First-principles data

V3S4 in P63/m, C substituting for S (4-fold site), 1 in 16 by r2SCAN+SOC (remark: doubtful: it includes the strain energy of another functional's geometry) => energy of substitution 3.19 eV
SrSnS<sub>3</sub> in R-3, No. 148, vanadium dopant on a Sn site, substitution level 1/6 by HSE => energy of substitution -1.51 eV
ordered MoVS<sub>2.5</sub>Te<sub>1.5</sub> in P3m1, No. 156, Bi dopant on a Te site (site 1 of 3), substitution level 1/9 by optB88-vdW (remark: doubtful: it includes the strain energy of another functional's geometry) => energy of substitution 0.97 eV
Mo3Zn in Pm-3n, Cd substituting for Zn, 1 in 8 by GGA-PBEsol => energy of substitution 1.26 eV
indium(III) nitride (InN), Cl dopant on a N site, substitution level 1/18 by PET-MAD-S 1.6 (machine-learned potential) => energy of substitution -0.36 eV
Cd<sub>2</sub>ZnSeTe<sub>2</sub> in P3m1, No. 156, I dopant on a Te site (site 3 of 4), substitution level 1/16 by PET-OMat-S (machine-learned potential) => energy of substitution 0.07 eV
As5Te7I in P1, Si substituting for As (site 1 of 5), 1 in 10 by HSE06+D3(BJ) => energy of substitution 0.51 eV
Zn2Si3O8 in C2/m, H substituting for O (site 1 of 4), 1 in 24 by HSE => energy of substitution 6.13 eV
Ba<sub>7</sub>Sr<sub>4</sub>Ca in P-3m1, No. 164, Y dopant on a Sr site (site 1 of 2), substitution level 1/16 by PET-OMat-S+D3(BJ) (machine-learned potential) => energy of substitution 0.81 eV
ScVO4 in C2/c, In substituting for V, 1 in 4 by r²SCAN (remark: doubtful: two programs disagree under PBEsol) => energy of substitution 7.25 eV
TiRuGe in Pnma, No. 62, Si dopant on a Ge site, substitution level 1/8 by r²SCAN => energy of substitution -0.74 eV
ordered Mg<sub>0.5</sub>Zn<sub>0.5</sub>S<sub>0.625</sub>Se<sub>0.375</sub> in P3m1, No. 156, Cu dopant on a Zn site (site 4 of 4), substitution level 1/12 by r2SCAN+rVV10 (remark: doubtful: it includes the strain energy of another functional's geometry) => energy of substitution 1.82 eV
Hf<sub>4</sub>TaSe<sub>10</sub> in P-1, No. 2, La dopant on a Hf site (site 1 of 2), substitution level 1/8 by PET-MAD-S 1.6 (machine-learned potential) (remark: doubtful: it includes the strain energy of another functional's geometry) => energy of substitution -0.21 eV
Ba<sub>2</sub>WO<sub>3</sub>F<sub>4</sub> in Cc, No. 9, Br dopant on an O site (site 3 of 3), substitution level 1/12 by HSE => energy of substitution 5.00 eV
FePt<sub>5</sub> in P-62m, No. 189, Zn dopant on a Fe site, substitution level 1/6 by r2SCAN+rVV10 => energy of substitution -0.06 eV
ordered Sc<sub>0.2</sub>In<sub>0.6</sub>Ga<sub>0.2</sub>N in R3m, No. 160, Al dopant on an In site (site 1 of 3), substitution level 1/9 by GGA-PBEsol => energy of substitution -2.86 eV
MgPbSnS<sub>3</sub> in P3m1, No. 156, Al dopant on a Sn site, substitution level 1/4 by DFT-LDA => energy of substitution -0.32 eV
K<sub>2</sub>Zn<sub>3</sub>O<sub>4</sub> in C2/c, No. 15, N dopant on an O site (site 1 of 2), substitution level 1/16 by HSE (remark: doubtful: it includes the strain energy of another functional's geometry) => energy of substitution 4.74 eV
Sn5S4Se6 in P3m1, Sb substituting for Sn (site 4 of 5), 1 in 15 by PET-OMat-S+D3(BJ) (machine-learned potential) => energy of substitution 0.86 eV
ordered In<sub>0.25</sub>Ga<sub>0.5</sub>Al<sub>0.25</sub>As in I-42m, No. 121, Ge dopant on a Ga site, substitution level 1/10 by SevenNet-0 (machine-learned potential) => energy of substitution 0.74 eV
stannite Cu2CdSnS4 in I-42m, Te substituting for Sn, 1 in 4 by r²SCAN => energy of substitution 2.50 eV
half-Heusler TiPtGe in F-43m, No. 216, Pd dopant on a Ge site, substitution level 1/8 by vdW-DF3-opt1 => energy of substitution 2.43 eV
Ca2Pd6Si in R-3m, Pb substituting for Si, 1 in 4 by MACE-MPA-0 (machine-learned potential) (remark: doubtful) => energy of substitution 2.66 eV
Ru<sub>2</sub>NiAg in Cmmm, No. 65, Ir dopant on a Ru site, substitution level 1/18 by r²SCAN => energy of substitution -0.22 eV
Ga<sub>2</sub>AlAs<sub>3</sub> in Cc, No. 9, Te dopant on an As site (site 3 of 3), substitution level 1/24 by PET-OMat-S (machine-learned potential) => energy of substitution 0.33 eV
dizirconium silicide (Zr<sub>2</sub>Si) in I4/mcm, No. 140, Ba dopant on a Zr site, substitution level 1/16 by HSE (remark: doubtful: it includes the strain energy of another functional's geometry) => energy of substitution 4.51 eV
HfTa3C2As2 in P3m1, Sn substituting for As (next to 3 Hf and 3 Ta), 1 in 8 by GGA-PBEsol => energy of substitution 1.79 eV
Zr3GeO8 in I-42m, Pb substituting for Ge, 1 in 4 by HSE => energy of substitution 3.97 eV
delta-Al<sub>3</sub>Ni<sub>2</sub>, Li dopant on an Al site (6-fold site), substitution level 1/18 by HSE => energy of substitution 1.67 eV
ZrSn<sub>3</sub>S<sub>5</sub>Te<sub>3</sub> in P3m1, No. 156, As dopant on a S site (site 1 of 5), substitution level 1/15 by rVV10 => energy of substitution 0.95 eV
CsAlTe<sub>2</sub> in C2/c, No. 15, P dopant on a Te site, substitution level 1/24 by r2SCAN+D3(BJ) (remark: doubtful: it includes the strain energy of another functional's geometry) => energy of substitution 1.70 eV
MgO2 in Pa-3, Ge substituting for Mg, 1 in 16 by SG4 => energy of substitution 4.60 eV